r2SCAN+U run on Cs₂F₁₂NpV₃ (space group C2/m, monoclinic) finished: energy above hull (E_hull) = 47 meV/atom, electronic density of states at the Fermi level N(E_F) = 0.41 per eV per atom, unrenormalized Sommerfeld coefficient γ_0 = 17.3 mJ/(mol K²), volumetric mass density = 4.85 g/cm³, electronic density of states N(E_F) with SO coupling = 0.41 per eV per atom
r²SCAN run on RuSc₃ (space group Immm, orthorhombic) finished: energy above hull (E_hull) = 34 meV/atom, cohesive energy (E_coh) = 4.95 eV atom⁻¹, electronic density of states at the Fermi level N(E_F) = 0.83 per eV per atom, unrenormalized Sommerfeld coefficient γ_0 = 7.84 mJ/(mol K²), volumetric mass density = 4.81 g/cm³
r²SCAN run on AlIn₂La₉ (space group P4/mmm, tetragonal) finished: energy above hull (E_hull) = 17 meV/atom, cohesive energy (E_coh) = 3.98 eV atom⁻¹, electronic density of states at the Fermi level N(E_F) = 1.30 per eV per atom, unrenormalized Sommerfeld coefficient γ_0 = 36.7 mJ/(mol K²), volumetric mass density = 6.48 g/cm³
PBEsol+DMFT run on Mo₅N₇VZr (space group R3m, rhombohedral) finished: Sommerfeld constant = 28.32 mJ/(mol K²)
r²SCAN run on Mg₃NiRh₂ (space group Cmmm, orthorhombic) finished: energy above hull (E_hull) = 15 meV/atom, cohesive energy (E_coh) = 3.81 eV atom⁻¹, electronic density of states at the Fermi level N(E_F) = 0.41 per eV per atom, unrenormalized Sommerfeld coefficient γ_0 = 5.82 mJ/(mol K²), volumetric mass density = 6.47 g/cm³
r²SCAN run on Au₂In₃Mg₃ (space group P-62m, hexagonal) finished: energy above hull (E_hull) = 22 meV/atom, cohesive energy (E_coh) = 2.76 eV atom⁻¹, electronic density of states at the Fermi level N(E_F) = 0.32 per eV per atom, unrenormalized Sommerfeld coefficient γ_0 = 6.08 mJ/(mol K²), volumetric mass density = 8.16 g/cm³, formation enthalpy with spin-orbit coupling = -0.370 eV atom⁻¹
r²SCAN run on AsPdPt₁₄ (space group Amm2, orthorhombic) finished: energy above hull (E_hull) = 49 meV/atom, cohesive energy (E_coh) = 5.43 eV atom⁻¹, electronic density of states at the Fermi level N(E_F) = 1.07 per eV per atom, unrenormalized Sommerfeld coefficient γ_0 = 40.3 mJ/(mol K²), volumetric mass density = 19.49 g/cm³, formation enthalpy with spin-orbit coupling = -0.007 eV atom⁻¹
PBEsol+DMFT run on hcp Co, -1% [1-100] uniaxial strain finished: Sommerfeld constant = 12.58 mJ/(mol K²); vs experimental value: unstrained Co (P63/mmc): Sommerfeld coefficient = 4.73 mJ/(mol K²) (low-temperature specific heat)
r²SCAN run on Cu₃La₂Si (space group Fmmm, orthorhombic) finished: energy above hull (E_hull) = 41 meV/atom, cohesive energy (E_coh) = 4.43 eV atom⁻¹, electronic density of states at the Fermi level N(E_F) = 0.65 per eV per atom, unrenormalized Sommerfeld coefficient γ_0 = 9.24 mJ/(mol K²), volumetric mass density = 6.48 g/cm³
r²SCAN run on ZrWFe4 (space group F-43m) finished: energy above hull (E_hull) = 159 meV/atom, cohesive energy (E_coh) = 5.34 eV atom⁻¹, electronic density of states at the Fermi level N(E_F) = 0.94 per eV per atom, unrenormalized Sommerfeld coefficient γ_0 = 13.26 mJ/(mol K²), volumetric mass density = 9.95 g/cm³, formation enthalpy with spin-orbit coupling = 0.053 eV atom⁻¹
r²SCAN run on CGeY₃ (space group Pnma, orthorhombic) finished: energy above hull (E_hull) = 14 meV/atom, cohesive energy (E_coh) = 5.47 eV atom⁻¹, electronic density of states at the Fermi level N(E_F) = 0.45 per eV per atom, unrenormalized Sommerfeld coefficient γ_0 = 5.35 mJ/(mol K²), volumetric mass density = 5.22 g/cm³
r²SCAN run on Hf2MnPd (space group P4/mmm) finished: energy above hull (E_hull) = 49 meV/atom, cohesive energy (E_coh) = 5.40 eV atom⁻¹, electronic density of states at the Fermi level N(E_F) = 0.53 per eV per atom, unrenormalized Sommerfeld coefficient γ_0 = 5.04 mJ/(mol K²), volumetric mass density = 12.85 g/cm³, formation enthalpy with spin-orbit coupling = -0.394 eV atom⁻¹
r²SCAN run on AlMn₆Si (space group P4/mmm, tetragonal) finished: energy above hull (E_hull) = 1 meV/atom, cohesive energy (E_coh) = 3.69 eV atom⁻¹, electronic density of states at the Fermi level N(E_F) = 0.55 per eV per atom, unrenormalized Sommerfeld coefficient γ_0 = 10.32 mJ/(mol K²), volumetric mass density = 6.30 g/cm³
r²SCAN run on Sb₂ScY (space group R-3m, rhombohedral) finished: S_298.15 = 150.32 J/(mol K)
r²SCAN run on SrCu6As2 (space group P4/mmm) finished: energy above hull (E_hull) = 26 meV/atom, cohesive energy (E_coh) = 3.75 eV atom⁻¹, electronic density of states at the Fermi level N(E_F) = 0.28 per eV per atom, unrenormalized Sommerfeld coefficient γ_0 = 5.94 mJ/(mol K²), volumetric mass density = 7.14 g/cm³
r²SCAN run on Al₂Co₆Y₃ (space group Im-3m, cubic) finished: energy above hull (E_hull) = 26 meV/atom, cohesive energy (E_coh) = 4.61 eV atom⁻¹, electronic density of states at the Fermi level N(E_F) = 0.82 per eV per atom, unrenormalized Sommerfeld coefficient γ_0 = 21.2 mJ/(mol K²), volumetric mass density = 6.33 g/cm³
r²SCAN run on ZrAl8C7 (space group R-3m) finished: C_v(50 K) = 16 J/(mol K), C_v(100 K) = 74 J/(mol K), C_v(200 K) = 192 J/(mol K), C_v(298 K) = 267 J/(mol K), C_v(600 K) = 355 J/(mol K), C_v(1000 K) = 382 J/(mol K)
PBEsol+DMFT run on Co₂Ge₃Hf₃Pt (space group Amm2, orthorhombic) finished: Sommerfeld constant = 21.501 mJ/(mol K²)
r2SCAN+rVV10 run on BaP₁₅ (space group P-1, triclinic) finished: energy above hull (E_hull) = 49 meV/atom, cohesive energy (E_coh) = 3.65 eV atom⁻¹, electronic density of states at the Fermi level N(E_F) = 0.30 per eV per atom, unrenormalized Sommerfeld coefficient γ_0 = 11.4 mJ/(mol K²), volumetric mass density = 2.82 g/cm³
PBEsol+DMFT run on Cr₂Ir (space group Fd-3m, cubic) finished: Sommerfeld constant = 6.762 mJ/(mol K²)
r²SCAN run on AgMg₂Rh (space group P4/mmm, tetragonal) finished: energy above hull (E_hull) = 19 meV/atom, cohesive energy (E_coh) = 3.30 eV atom⁻¹, electronic density of states at the Fermi level N(E_F) = 0.34 per eV per atom, unrenormalized Sommerfeld coefficient γ_0 = 3.24 mJ/(mol K²), volumetric mass density = 6.70 g/cm³
r²SCAN run on In₂IrY (space group Cmcm, orthorhombic) finished: energy above hull (E_hull) = 0.0 meV/atom, cohesive energy (E_coh) = 4.68 eV atom⁻¹, electronic density of states at the Fermi level N(E_F) = 0.56 per eV per atom, unrenormalized Sommerfeld coefficient γ_0 = 5.28 mJ/(mol K²), volumetric mass density = 9.71 g/cm³, formation enthalpy with spin-orbit coupling = -0.669 eV atom⁻¹
r2SCAN+rVV10 run on AcCs₂PaS₄ (space group P2/m, monoclinic) finished: energy above hull (E_hull) = 48 meV/atom, cohesive energy (E_coh) = 4.99 eV atom⁻¹, electronic density of states at the Fermi level N(E_F) = 0.51 per eV per atom, unrenormalized Sommerfeld coefficient γ_0 = 9.68 mJ/(mol K²), volumetric mass density = 5.53 g/cm³, formation enthalpy with spin-orbit coupling = -1.916 eV atom⁻¹
r²SCAN run on Ga₇Ni₃ (space group Im-3m, cubic) finished: gravimetric heat capacity (T = 300 K) = 0.367 J/g·K, C_el = 2 J/(mol K)